Experimental results

As measured, Na (may be partly transformed to hcp) is found to have a Sommerfeld coefficient of 1.4 mJ/(mol K²).

Ce (Fm-3m, alpha, fcc) was studied experimentally, and its Sommerfeld coefficient equals 13 mJ/(mol K²).

As measured, Pt is found to have a Sommerfeld coefficient of 6.7 mJ/(mol K²).

UCu3.3Ga1.7 (P6/mmm, CaCu5 type, low-temperature C/T, below 2 K or extrapolated to 0 K) was studied experimentally, and its Sommerfeld coefficient equals 205 mJ/(mol K²).

As measured, TaC is found to have a Sommerfeld coefficient of 2.8 mJ/(mol K²).

WC (hexagonal) was studied experimentally, and its Sommerfeld coefficient equals 0.79 mJ/(mol K²).

As measured, InPt3 (Pm-3m, Cu3Au type) is found to have a Sommerfeld coefficient of 8.3 mJ/(mol K²).

Cr2GeC (P63/mmc, Cr2AlC type) was studied experimentally, and its Sommerfeld coefficient equals 26 mJ/(mol K²).

Sr2RuO4 (polycrystal) was studied experimentally, and its Sommerfeld coefficient equals 46 mJ/(mol K²).

Nb3Au (Pm-3n, A15) was studied experimentally, and its Sommerfeld coefficient equals 23 mJ/(mol K²).

As measured, Co (P63/mmc, hcp) is found to have a Sommerfeld coefficient of 5 mJ/(mol K²).

LaSb (Fm-3m, NaCl type) was studied experimentally, and its Sommerfeld coefficient equals 0.8 mJ/(mol K²).

Pb (normal state, 99.99% pure) was studied experimentally, and its Sommerfeld coefficient equals 3.1 mJ/(mol K²).

As measured, TaNb2HfZrTi is found to have a Sommerfeld coefficient of 45 mJ/(mol K²).

YBa2Cu4O8 (normal state, above Tc) was studied experimentally, and its Sommerfeld coefficient equals 11 mJ/(mol K²).

As measured, SrOs4Sb12 (Im-3, filled skutterudite, C/T extrapolated to 0 K) is found to have a Sommerfeld coefficient of 44 mJ/(mol K²).

PbMo6S8 (Chevrel) was studied experimentally, and its Sommerfeld coefficient equals 79 mJ/(mol K²).

PrNi5 was studied experimentally, and its Sommerfeld coefficient equals 37 mJ/(mol K²).

As measured, Os (P63/mmc, hcp) is found to have a Sommerfeld coefficient of 2.3 mJ/(mol K²).

As measured, UCd11 is found to have a Sommerfeld coefficient of 800 mJ/(mol K²).

As measured, PrV2Al20 (approximate, normal state below 0.5 K, lattice and nuclear parts subtracted) is found to have a Sommerfeld coefficient of 897 mJ/(mol K²).

YbCu4.5 (approximate, low-temperature linear term) was studied experimentally, and its Sommerfeld coefficient equals 600 mJ/(mol K²).

As measured, UPt3 (normal state, sample with Tc 0.50 K) is found to have a Sommerfeld coefficient of 460 mJ/(mol K²).

USnPt (F-43m, MgAgAs type) was studied experimentally, and its Sommerfeld coefficient equals 11 mJ/(mol K²).

CeRhIn5 (magnetically ordered state) was studied experimentally, and its Sommerfeld coefficient equals 60 mJ/(mol K²).

As measured, VC0.83 is found to have a Sommerfeld coefficient of 2.8 mJ/(mol K²).

As measured, NbNi2Sn (Fm-3m, Heusler) is found to have a Sommerfeld coefficient of 5.2 mJ/(mol K²).

Tl (from critical-field curve, assuming parabolic law) was studied experimentally, and its Sommerfeld coefficient equals 1.6 mJ/(mol K²).

As measured, TaC (nearly stoichiometric composition) is found to have a Sommerfeld coefficient of 3.2 mJ/(mol K²).

As measured, Li is found to have a Sommerfeld coefficient of 1.8 mJ/(mol K²).

As measured, BaOs4Sb12 (Im-3, filled skutterudite, C/T extrapolated to 0 K) is found to have a Sommerfeld coefficient of 46 mJ/(mol K²).

As measured, Ta2B (traces of γ-TaB) is found to have a Sommerfeld coefficient of 5.8 mJ/(mol K²).